Compound & Space group & Method & Result \\
\hline
RuRh$_{2}$Ga$_{3}$ & #123 & DFT (r2SCAN) & plasma energy ħω_p along a 4.9 eV; c-axis plasma frequency 4.6 eV \\
Sc$_{3}$GeSe$_{2}$ & #71 & DFT (r2SCAN) & plasma energy ħω_p 3.9 eV; RMS Fermi speed 0.63 ×10⁶ m/s; electron–phonon coupling-weighted log-average phonon energy ħω_log 22 meV; α²F(ω)/ω-weighted RMS phonon energy 24 meV; product λ⟨ω²⟩ of electron-phonon coupling strength and mean-square phonon energy 130 meV²; median phonon energy weighted by α²F(ω)/ω 24 meV \\
NiAs-type AlP & - & DFT (r2SCAN) & plasma energy ħω_p 3.1 eV; RMS Fermi speed 0.82 ×10⁶ m/s; electron–phonon coupling-weighted log-average phonon energy ħω_log 26 meV; α²F(ω)/ω-weighted RMS phonon energy 30 meV; product λ⟨ω²⟩ of electron-phonon coupling strength and mean-square phonon energy 250 meV²; median phonon energy weighted by α²F(ω)/ω 26 meV \\
Ti$_{2}$In$_{2}$N & #166 & DFT (r2SCAN) & plasma energy ħω_p 3.8 eV; RMS Fermi speed 0.40 ×10⁶ m/s; density of states at the Fermi level for both spins 0.56 per eV per atom; total e–ph coupling constant 0.59; electron–phonon transport coupling constant λ$_{tr}$ 0.48; median phonon energy weighted by α_tr²F(ω)/ω 26 meV \\
Ti4C3O & Cmmm & DFT (r2SCAN) & plasma energy ħω_p along a 4.3 eV; plasma energy ħω_p in the b direction 5.2 eV; c-axis plasma frequency 5.1 eV \\
MgPd$_{7}$As$_{2}$ & #139 & DFT (r2SCAN) & plasma energy ħω_p 4.2 eV; RMS Fermi speed 0.60 ×10⁶ m/s; density of states at the Fermi level for both spins 0.29 per eV per atom; total e–ph coupling constant 0.23; electron–phonon transport coupling constant λ$_{tr}$ 0.22; median phonon energy weighted by α_tr²F(ω)/ω 12 meV \\
Sc$_{3}$Ru$_{2}$Zn & #123 & DFT (r2SCAN) & plasma energy ħω_p along a 5.7 eV; c-axis plasma frequency 5.9 eV \\
cubic Laves phase LaAl$_{2}$ & #227 & DFT (r2SCAN) & plasma energy ħω_p 3.8 eV; RMS Fermi speed 0.45 ×10⁶ m/s; density of states at the Fermi level for both spins 0.60 per eV per atom; total e–ph coupling constant 0.63; electron–phonon transport coupling constant λ$_{tr}$ 0.61; median phonon energy weighted by α_tr²F(ω)/ω 12 meV \\
CaYPt$_{2}$ & #123 & DFT (r2SCAN) & plasma energy ħω_p 6.1 eV; RMS Fermi speed 0.87 ×10⁶ m/s; density of states at the Fermi level for both spins 0.40 per eV per atom; total e–ph coupling constant 0.21; electron–phonon transport coupling constant λ$_{tr}$ 0.23; median phonon energy weighted by α_tr²F(ω)/ω 7.7 meV \\
SnTa3S6 & P63/mcm & PBEsol with spin–orbit coupling & plasma energy ħω_p 2.3 eV; RMS Fermi speed 0.41 ×10⁶ m/s; electron–phonon coupling-weighted log-average phonon energy ħω_log 17 meV; α²F(ω)/ω-weighted RMS phonon energy 23 meV; product λ⟨ω²⟩ of electron-phonon coupling strength and mean-square phonon energy 140 meV²; median phonon energy weighted by α²F(ω)/ω 16 meV \\
Sc$_{5}$MgZn$_{6}$ & #71 & DFT (r2SCAN) & plasma energy ħω_p 3.5 eV; RMS Fermi speed 0.38 ×10⁶ m/s; electron–phonon coupling-weighted log-average phonon energy ħω_log 15 meV; α²F(ω)/ω-weighted RMS phonon energy 19 meV; product λ⟨ω²⟩ of electron-phonon coupling strength and mean-square phonon energy 110 meV²; median phonon energy weighted by α²F(ω)/ω 14 meV \\
WN & #8 & PBEsol with spin–orbit coupling & plasma energy ħω_p 2.2 eV; RMS Fermi speed 0.43 ×10⁶ m/s; density of states at the Fermi level for both spins 0.11 per eV per atom; total e–ph coupling constant 0.14; electron–phonon transport coupling constant λ$_{tr}$ 0.15; median phonon energy weighted by α_tr²F(ω)/ω 24 meV \\
L12 TaRh3 & Pm-3m & DFT (r2SCAN) & plasma energy ħω_p 5.6 eV; RMS Fermi speed 0.62 ×10⁶ m/s; density of states at the Fermi level for both spins 0.46 per eV per atom; total e–ph coupling constant 0.24; electron–phonon transport coupling constant λ$_{tr}$ 0.24; median phonon energy weighted by α_tr²F(ω)/ω 21 meV \\
WC-type RuB & - & DFT (r2SCAN) & plasma energy ħω_p 6.0 eV; RMS Fermi speed 0.74 ×10⁶ m/s; electron–phonon coupling-weighted log-average phonon energy ħω_log 35 meV; α²F(ω)/ω-weighted RMS phonon energy 43 meV; product λ⟨ω²⟩ of electron-phonon coupling strength and mean-square phonon energy 450 meV²; median phonon energy weighted by α²F(ω)/ω 32 meV \\
Ta$_{2}$CrB$_{2}$ & #127 & DFT (r2SCAN) & plasma energy ħω_p 2.4 eV; RMS Fermi speed 0.29 ×10⁶ m/s; electron–phonon coupling-weighted log-average phonon energy ħω_log 28 meV; α²F(ω)/ω-weighted RMS phonon energy 38 meV; product λ⟨ω²⟩ of electron-phonon coupling strength and mean-square phonon energy 280 meV²; median phonon energy weighted by α²F(ω)/ω 26 meV \\
NbW$_{6}$Mo & #123 & PBEsol with spin–orbit coupling & plasma energy ħω_p along a 6.3 eV; c-axis plasma frequency 6.2 eV \\